First-principles data

a dielectric-dependent hybrid+SOC gives SrZr0.25Ti0.75O3/K0.5Na0.5SbO3 on K0.5Na0.5SbO3(001) a hole barrier from the first layer into the second of 0.815 eV, a calculated first layer's gap of 3.750 eV and a calculated second layer's gap of 2.577 eV.
HSE06+SOC gives the GaN/AlGaN (Al content 50%) heterojunction grown on GaN(10−10) (remark: this method failed a lab check: barrier for holes) a hole barrier from the first layer into the second of 0.269 eV.
HSE06+SOC predicts that the ZnSTe (Te content 50%)/InGaAs (In content 31.25%) heterojunction grown on In0.3125Ga0.6875As(110) has a hole barrier from the first layer into the second of -0.487 eV, a calculated first layer's gap of 2.045 eV and a calculated second layer's gap of 0.798 eV.
HSE06+SOC predicts that the ZnMgSe (Zn content 75%)/AlP heterojunction grown on AlAs0.5625P0.4375(110) has a hole barrier from the first layer into the second of -0.186 eV, a calculated first layer's gap of 2.54 eV and a calculated second layer's gap of 2.13 eV.